Calculated properties

- Ba2TcO4 in I4/mmm: DFT-HSE06 largest atomic magnetic moment 1.64 Bohr magnetons, saturation magnetization 0.00 T, energy by which FM order is favored over the best competing order -226 meV per magnetic atom
- monoclinic CuNi2Cl6 in #12: r2SCAN+rVV10 largest atomic magnetic moment 1.59 Bohr magnetons, saturation magnetization 0.00 T, energy by which FM order is favored over the best competing order -2 meV per magnetic atom